Formula; Space group; Functional; Permittivity at 633 nm (ε1); Permittivity at 633 nm (ε2)
orthorhombic Ag2Au4Ga3; Cmce, orthorhombic; r²SCAN; -17; 16